Calculated properties

compound & space group & method & result \\
\hline
TaGe & I4̄m2 & PET-OMat-S (machine-learned potential) & cell volume V 72.98 Å³; number of formula units Z 2; volume per atom 18.25 Å³ \\
AuPSe & Pnma & r2SCAN & unit cell volume 265.9 Å³; number of formula units Z 4 \\
ZrTiMn₂Co₂ & C222₁ & PBEsol & unit cell volume 309.8 Å³; number of formula units Z 4; volume per atom 12.91 Å³ \\
VMoO5 & I4mm & PBEsol & cell volume (14 atoms) 227.7 Å³; volume per atom 16.27 Å³ \\